DFT results

Calculations on Ni3Ge (space group P6_3/mmc, #194) with DFT (r2SCAN) yield a crystal density of 9.36 g cm⁻³, a decomposition energy (negative if stable) of 34 meV/atom, an E_coh per atom of 4.67 eV per atom and a total density of states (TDOS) at EF of 0.52 per eV per atom.

Calculations on gallium on the titanium site (GaTi) in Ga4TiO8 (space group C2/m, #12) with r2SCAN with HSE06 band edges yield a PL FWHM (300 K, electron capture, initial charge 0) of 0.67 eV.